DFT results

Compound; Space group; Theory; Remark; Result
Mg₂InNbO₆; R3, No. 146; r2SCAN; signs depend on the cell's orientation; "electro-optic coefficient r33 7.67 pm/V; electro-optic coefficient r51 2.30 pm/V; electro-optic coefficient r22 -0.85 pm/V; electro-optic coefficient r11 -0.42 pm/V; electro-optic coefficient r13 0.24 pm/V; electro-optic coefficient r41 -0.14 pm/V"
GaAl₂As₃; Cc, No. 9; r2SCAN; signs depend on the cell's orientation; "electro-optic coefficient r23 -0.81 pm/V; electro-optic coefficient r13 -0.79 pm/V; electro-optic coefficient r31 -0.01 pm/V; electro-optic coefficient r53 0.01 pm/V"
Li₂CdGeO₄; Pmn2₁, No. 31; r2SCAN; signs depend on the cell's orientation; "electro-optic coefficient r33 -1.59 pm/V; electro-optic coefficient r23 0.98 pm/V; electro-optic coefficient r13 0.64 pm/V; electro-optic coefficient r42 0.48 pm/V; electro-optic coefficient r51 0.15 pm/V"
Y₂AgAuS₄; P6̄m2, No. 187; r2SCAN and r2SCAN+rVV10; signs depend on the cell's orientation; electro-optic coefficient r22 -0.01 pm/V
GeAs₄S₈; F4̄3m, No. 216; r2SCAN; signs depend on the cell's orientation; electro-optic coefficient r41 3.25 pm/V
gamma-P3N5; Imm2; r2SCAN; signs depend on the cell's orientation; "electro-optic coefficient r33 2.10 pm/V; electro-optic coefficient r23 1.90 pm/V; electro-optic coefficient r42 1.74 pm/V; electro-optic coefficient r51 -0.58 pm/V; electro-optic coefficient r13 0.54 pm/V"
CuMg₂GaS₄; I4̄2m, No. 121; r2SCAN; signs depend on the cell's orientation; "electro-optic coefficient r63 0.60 pm/V; electro-optic coefficient r41 -0.31 pm/V"
Na₂ZnSi₂O₆; Fdd2, No. 43; r2SCAN; signs depend on the cell's orientation; "electro-optic coefficient r23 1.01 pm/V; electro-optic coefficient r13 0.66 pm/V; electro-optic coefficient r42 0.31 pm/V; electro-optic coefficient r33 0.22 pm/V; electro-optic coefficient r51 0.03 pm/V"
K₃WO(SH)S₃; Pmn2₁, No. 31; r2SCAN and r2SCAN+rVV10; signs depend on the cell's orientation; "electro-optic coefficient r13 -1.75 pm/V; electro-optic coefficient r51 -1.13 pm/V; electro-optic coefficient r42 0.97 pm/V; electro-optic coefficient r23 -0.91 pm/V; electro-optic coefficient r33 0.01 pm/V"
InSbSe; Cm, No. 8; r2SCAN and r2SCAN+rVV10; signs depend on the cell's orientation; "electro-optic coefficient r62 -1.24 pm/V; electro-optic coefficient r53 1.07 pm/V; electro-optic coefficient r11 0.58 pm/V; electro-optic coefficient r31 0.20 pm/V"
ordered MgTe₀.₅Se₀.₅; Cm, No. 8; r2SCAN and r2SCAN+rVV10; signs depend on the cell's orientation; "electro-optic coefficient r62 0.26 pm/V; electro-optic coefficient r51 -0.26 pm/V; electro-optic coefficient r33 -0.19 pm/V; electro-optic coefficient r13 -0.18 pm/V"
Ga₂Se₂S; Cc, No. 9; r2SCAN; signs depend on the cell's orientation; "electro-optic coefficient r23 -0.81 pm/V; electro-optic coefficient r62 0.23 pm/V; electro-optic coefficient r21 -0.16 pm/V; electro-optic coefficient r31 -0.03 pm/V"
ordered CuGaSe₀.₅S₁.₅; C2, No. 5; r2SCAN; signs depend on the cell's orientation; "electro-optic coefficient r61 1.14 pm/V; electro-optic coefficient r22 -0.67 pm/V"
GaAlO3; R32; r2SCAN; signs depend on the cell's orientation; electro-optic coefficient r41 0.07 pm/V
Ca4Ti4GeSi3O20; P1; r2SCAN; signs depend on the cell's orientation; "electro-optic coefficient r22 -31.2 pm/V; electro-optic coefficient r21 15.8 pm/V; electro-optic coefficient r62 11.9 pm/V; electro-optic coefficient r12 -11.2 pm/V; electro-optic coefficient r61 -6.57 pm/V; electro-optic coefficient r11 6.40 pm/V"
rhombohedral BiAlO₃; R3c, No. 161; r2SCAN; signs depend on the cell's orientation; "electro-optic coefficient r51 15.2 pm/V; electro-optic coefficient r33 12.2 pm/V; electro-optic coefficient r13 10.3 pm/V; electro-optic coefficient r22 5.20 pm/V"
KZn(CO₃)F; P6̄c2, No. 188; r2SCAN; signs depend on the cell's orientation; electro-optic coefficient r22 -0.98 pm/V
BaSc₂F₈; C2, No. 5; r2SCAN; signs depend on the cell's orientation; "electro-optic coefficient r43 2.43 pm/V; electro-optic coefficient r22 -2.42 pm/V; electro-optic coefficient r41 -1.29 pm/V; electro-optic coefficient r32 1.13 pm/V; electro-optic coefficient r52 -0.73 pm/V; electro-optic coefficient r12 0.65 pm/V"
Sr3La4O9; Cc; r2SCAN; signs depend on the cell's orientation; "electro-optic coefficient r11 3.39 pm/V; electro-optic coefficient r13 -2.05 pm/V; electro-optic coefficient r33 1.53 pm/V; electro-optic coefficient r31 -0.72 pm/V; electro-optic coefficient r62 -0.53 pm/V; electro-optic coefficient r21 -0.51 pm/V"